Calculated properties

Mg2SiSe4 (Pnma) by diffusion Monte Carlo on cohesion (with LDA's fixed nodes) -> diffusion Monte Carlo cohesive energy 3.71 eV atom⁻¹
MgB7 (magnesium heptaboride) (Amm2) by diffusion Monte Carlo on cohesion (with LDA's fixed nodes) -> diffusion Monte Carlo cohesive energy 5.48 eV atom⁻¹
cristobalite-type phosphoryl nitride (I212121) by diffusion Monte Carlo on cohesion (with LDA's fixed nodes) -> diffusion Monte Carlo cohesive energy 4.95 eV atom⁻¹